{"compound": "largely disordered TlZr on amorphous HfO2 with 7 O/nm² between them", "method": "r2SCAN with HSE06 band edges", "remark": "a learned potential made the glass; doubtful", "Schottky barrier height for holes [eV]": 4.149}
{"compound": "interface between a-Ca₂Nb₂O₇ and 4H-SiC", "method": "r2SCAN with hybrid band edges", "remark": "a learned potential made the glass", "valence band offset (barrier for holes from 4H-SiC into Ca₂Nb₂O₇) [eV]": 3.163}
{"compound": "crystalline TiW gate electrode on a-Al₂O₃, interfacial oxygen 2 nm⁻²", "method": "r2SCAN with HSE06 band edges", "remark": "a learned potential made the glass; doubtful", "Schottky barrier height for holes [eV]": 4.144}
{"compound": "Er(0001)/PbSe(100)", "method": "r2SCAN+rVV10 with HSE06 band edges", "remark": "this method failed a lab check: a barrier's change between two metals on one substrate; 4f levels left out", "Schottky barrier height for holes [eV]": 0.133}
{"compound": "Pt₃Zr gate electrode on a-SiO₂", "method": "r2SCAN with HSE06 band edges", "remark": "a learned potential made the glass; doubtful", "Schottky barrier height for holes [eV]": 4.724}
{"compound": "interface between a-Mg₀.₆Zr₀.₄O₁.₄ and 4H-SiC", "method": "r2SCAN with hybrid band edges", "remark": "a learned potential made the glass", "valence band offset (barrier for holes from 4H-SiC into Mg₀.₆Zr₀.₄O₁.₄) [eV]": 2.617}
{"compound": "Tc on amorphous ZrO2", "method": "r2SCAN with HSE06 band edges", "remark": "a learned potential made the glass; doubtful", "Schottky barrier height for holes [eV]": 3.656}
{"compound": "largely disordered CaNb gate electrode on a-HfO₂", "method": "r2SCAN with HSE06 band edges", "remark": "a learned potential made the glass; doubtful", "Schottky barrier height for holes [eV]": 4.615}
{"compound": "largely disordered RuSc gate electrode on a-HfSiO₄, interfacial oxygen 7 nm⁻²", "method": "r2SCAN with HSE06 band edges", "remark": "a learned potential made the glass; doubtful", "Schottky barrier height for holes [eV]": 4.795}
{"compound": "crystalline Cu₃Ni gate electrode on a-Al₂O₃, interfacial oxygen 7 nm⁻²", "method": "r2SCAN with HSE06 band edges", "remark": "a learned potential made the glass; doubtful", "Schottky barrier height for holes [eV]": 1.909}
{"compound": "crystalline Ir₃Re gate electrode on a-Al₂O₃", "method": "r2SCAN with HSE06 band edges", "remark": "a learned potential made the glass; doubtful", "Schottky barrier height for holes [eV]": 3.503}
{"compound": "crystalline V₃MoC₄ gate electrode on a-HfO₂, interfacial oxygen 2 nm⁻²", "method": "r2SCAN with HSE06 band edges", "remark": "a learned potential made the glass; doubtful", "Schottky barrier height for holes [eV]": 2.795}